First-principles data

When Co8 Nb1 in #139 is calculated with r2SCAN, the unit cell volume (Z = 2) is 206.7 Å³.

When Cu1 Te2 Tl1 in #122 is calculated with r²SCAN+rVV10, the conventional cell volume (16 atoms) is 493.6 Å³.